HSE06 hybrid DFT predicts that Mg3Hg3S4Te2 (space group P3m1) has a computed band-gap energy of 0.5 eV.

G0W0 with spin-orbit coupling predicts that Mg₃SeS₂ (space group Cc) has a computed band-gap energy of 5.0 eV.

r2SCAN meta-GGA gives Rb₂TcF₇ (space group Pmmn) a computed band-gap energy of 2.3 eV.

HSE06 hybrid DFT predicts that tetragonal BaWO₄ (I41/a before relaxation) has a computed band-gap energy of 6.2 eV.

HSE06 hybrid DFT predicts that FrCmTe₂ (space group P6₃/mmc) has a computed band-gap energy of 2.0 eV.

GW (G0W0 from PBE) gives TaReS3Te (space group P3m1) a computed band-gap energy of 0.0 eV.

HSE06 hybrid DFT gives LiCrSe₂ (space group P3̄m1) a computed band-gap energy of 1.5 eV.

HSEsol gives the (100) surface of Zr2Ni2Sn (space group P42/mnm) (7.0 Å film) a computed band-gap energy of 0.0 eV.